Calculated properties

CrO₂Sr in No. 123, start: r²SCAN by G0W0 from r²SCAN → band gap by G0W0 from r2SCAN 1.08 eV, least direct gap within one spin by G0W0 from r2SCAN 1.53 eV, splitting of the conduction edge between the spins by G0W0 from r2SCAN 0.00 eV, splitting of the valence edge between the spins by G0W0 from r2SCAN 0.00 eV
B₂MnO₄ in No. 15, start: r²SCAN by G0W0 from r²SCAN → band gap by G0W0 from r2SCAN 7.09 eV, least direct gap within one spin by G0W0 from r2SCAN 7.11 eV, splitting of the conduction edge between the spins by G0W0 from r2SCAN 0.00 eV, splitting of the valence edge between the spins by G0W0 from r2SCAN 0.00 eV
CrLi₂MnO₄ in No. 12, start: r²SCAN by G0W0 from r²SCAN → band gap by G0W0 from r2SCAN 2.37 eV, least direct gap within one spin by G0W0 from r2SCAN 2.40 eV, splitting of the conduction edge between the spins by G0W0 from r2SCAN 0.00 eV, splitting of the valence edge between the spins by G0W0 from r2SCAN 0.00 eV